## In1 La3 O6 [Cmc2$_{1}$], La self-interstitial
r2SCAN with HSE06 band edges results
remark: further charges may be stable
ZPL energy for hole capture by the +1 charge state: 2.63 eV
E$_{rel}$ (h⁺ capture at q = +1): 1.10 eV
average vibrational quantum for hole capture by a center of charge +1: 41 meV
lower limit on the Huang–Rhys factor for hole capture by a center of charge +1: 27.2
classical barrier for nonradiative hole capture in charge state +1: 0.53 eV
luminescence peak if a centre of charge +1 captures a hole radiatively: 1.53 eV

## RbMnTiCl6 [C2/c]
r2SCAN+U+rVV10 results
computed minimum direct band gap: 1.72 eV